Computed values

We ran r2SCAN on HgNi₂Sc₂ [No. 65] and found that its conventional cell volume is 170.2 Å³ and its number of formula units Z is 2.
We ran PET-OMAD-S (machine-learned potential) on GeSi₂C₂Sn [No. 8] and found that its conventional cell volume is 180.0 Å³ and its number of formula units Z is 2.
When CuNiSc₄Si₆ [No. 42] is calculated with r2SCAN, the conventional cell volume is 783.8 Å³ and the number of atoms in the cell is 48.
When Al₅Pt₄Rh [No. 83] is calculated with PBEsol, the volume of the conventional unit cell is 141.3 Å³ and the number of formula units Z is 1.
When tetragonal strontium molybdate is calculated with vdW-DF3-opt2, the cell volume is 349.0 Å³ and the number of formula units Z is 4.
When schneiderhöhnite (Fe₄As₅O₁₃) is calculated with HISS (remark: not the ground state), the unit cell volume is 597.1 Å³ and the number of formula units Z is 2.
We ran MACE-MPA-0 (machine-learned potential) on Fe₂Mo₂N [No. 123] and found that its cell volume is 59.98 Å³ and its number of atoms in the cell is 5.
We ran PET-OMAD-S (machine-learned potential) on NaK₄Cl₅ [No. 166] and found that its volume of the unit cell (hexagonal axes) is 858.3 Å³, its number of formula units Z is 3 and its volume per atom is 28.61 Å³.
We ran PBE on PbSi₃C₂Ge₂ [No. 35] and found that its unit cell volume is 278.2 Å³ and its number of atoms in the cell is 16.
We ran optB88-vdW on CdHgBe2S4 [P3m1] and found that its volume of the unit cell is 158.9 Å³ and its number of formula units Z is 1.
We ran r2SCAN+rVV10 on AlAgTl₂Cl₆ [No. 164] and found that its conventional cell volume is 264.3 Å³ and its number of atoms in the cell is 10.
When VLiSiO₅ [No. 5] is calculated with r2SCAN+U, the unit cell volume (32 atoms) is 377.6 Å³.
We ran MACE-MPA-0 (machine-learned potential) on GaYCaO₄ [No. 107] and found that its unit cell volume is 172.5 Å³ and its number of atoms in the cell is 14.
When Ta₂Ba₃Se₉ [No. 14] is calculated with r2SCAN, the unit cell volume is 1644 Å³, the number of atoms in the cell is 56 and the volume per atom is 29.36 Å³.
When Ge₂BiSb₃Te₈ [No. 8] is calculated with rev-vdW-DF2, the conventional cell volume (Z = 2) is 893.6 Å³ and the volume per atom is 31.91 Å³.
When diamond (carbon) is calculated with LDA, the conventional cell volume is 44.07 Å³ and the number of atoms in the cell is 8.
We ran r2SCANh on delafossite CuScO2 [R-3m] and found that its unit cell volume (hexagonal axes) is 152.2 Å³ and its number of formula units Z is 3.
When Zr₂CaBaO₆ [No. 38] is calculated with MACE-MPA-0 (machine-learned potential), the unit cell volume is 301.8 Å³, the number of formula units Z is 2 and the volume per atom is 15.09 Å³.
We ran r2SCAN on Ba4P2FBr [P2/m] and found that its unit cell volume (8 atoms) is 274.0 Å³.
When Ca2SnS3O [Pmc21] is calculated with PBEsol, the unit cell volume (Z = 2) is 278.9 Å³.
When Al₉Ag₂Cu₄ [No. 12] is calculated with PET-MAD-S 1.6 (machine-learned potential), the unit cell volume (30 atoms) is 442.1 Å³ and the volume per atom is 14.74 Å³.
When c-Zr3N4 [I-43d] is calculated with r2SCAN0, the unit cell volume (28 atoms) is 307.2 Å³ and the volume per atom is 10.97 Å³.
We ran optB86b-vdW on AlIn₃N₄ [No. 166] and found that its unit-cell volume (hexagonal axes) is 280.6 Å³ and its number of formula units Z is 3.
When trigonal Se [P3121] is calculated with r2SCAN+rVV10, the unit-cell volume (3 atoms) is 80.55 Å³.